DFT results

| Compound | Symmetry | Functional | Result |
|---|---|---|---|
| CSnV$_{2}$ MAX phase | - | r2SCAN meta-GGA | volume of the unit cell 107.9 Å³; number of formula units Z 2 |
| CaCl$_{6}$Cs$_{4}$ | No. 167 | r2SCAN+rVV10 | volume of the unit cell (hexagonal axes, 66 atoms) 2379 Å³ |